DFT results

[DFT (r2SCAN)] AgAu2TlTiS4 [P-42m] (remark: doubtful: the cell and its end members may not have kept one structure): energy relative to the composition-weighted average of Ag3TlTiS4 and Au3TlTiS4 in their P-43m forms = 0.065 meV atom⁻¹